DFT results

r2SCAN predicts that Ti2MnRh in P4/mmm (no spin) has a theoretical band gap Eg of 0.00 eV. r2SCAN predicts that Be6Nb2VN9 in P1 has a mass density of 4.06 g/cc and a cohesive energy Ec of 5.71 eV per atom. HSE06 predicts that Li3 S4 Ta1 in Pmn2_1 has a theoretical band gap Eg of 3.92 eV. PBEsol predicts that AlN: AlN with 5 N added, in charge state +2, structure b30247 has an energy relative to the initial configuration of 0.17 eV. LDA gives Os1 Ti1 in Pm-3m (at the lattice parameters of HfOs) a mean density of states in a window of roughly ±0.2 eV centred on EF of 0.236 states/eV per atom. HSE06 gives Br2 Cl1 Li3 in P-3m1 a theoretical minimum direct energy gap of 6.29 eV. PBEsol gives P2 Sc1 in P6/mmm a V/N of 16.1 Å³/atom. PBEsol+U+V (U and V by linear response) predicts that Cu1 K2 O4 Pt1 in Cmmm (element: Cu) has a PBEsol+U+V band gap of 2.25 eV. optB88-vdW gives inverse perovskite Lu3InN a mean density of states in a window of roughly ±0.2 eV centred on EF of 0.386 states/eV per atom. r2SCAN+rVV10 predicts that Co1 I2 Rh1 Te2 in Cm has a V/N of 27.1 Å³/atom. r2SCAN gives B4 Mg1 Rh3 in P6_3/m a V/N of 10.3 Å³/atom. r2SCAN predicts that O13 P4 Y2 in C222_1 has a theoretical band gap Eg of 6.43 eV. PBEsol+DMFT at 600 K, paramagnetic predicts that Sr2NiRhO6 in Fm-3m (double counting: following, kelvin: 600) has a DMFT band gap in the paramagnetic phase of 0.5 eV, a largest long-lived local moment along one axis in paramagnetic DMFT of 2.3 μ_B and a largest instantaneous local magnetic moment along one axis from DMFT of 2.61 μ_B. r2SCAN+rVV10 gives Rb1 Se4 Ta1 Tl2 in I-42m a theoretical band gap Eg of 2.47 eV. r2SCAN with independent particles and HSE06's gap, where absorption reaches 1 per μm predicts that O5 Sb4 in Imm2 (remark: by direct transitions alone, 0.08 eV above the indirect gap) has a threshold energy hν for an absorption coefficient of 1 per micron of 3.18 eV. r2SCAN predicts that C2 Sc3 Ta1 in R-3m has a bandwidth of hyperbolic dispersion of 0.00 eV, a CIELAB chroma C*ab of 4, a L* of 72, an a* value of 4, a colour coordinate b* of 2 and a minimum plasma energy over polarizations of 1.65 eV.